Calculated properties

r2SCAN gives RuMgLa₂Sr₂O₈ in P-1, triclinic a hull distance of 19 meV atom⁻¹, a cohesive energy (E_coh) of 5.92 eV per atom, a Fermi-level density of states of 0.14 per eV per atom, a bare electronic specific heat coefficient γ of 4.5 mJ/(mol K²) and a theoretical density of 6.11 g/cm3.

r2SCAN gives Ti₆₀Zr₄₀ metallic glass (remark: a learned potential made the glass; some cells are partly ordered) a DOS(E_F) of 1.2 per eV per atom and a γ_bare of 3.5 ×10⁻⁴ k_B/K per atom.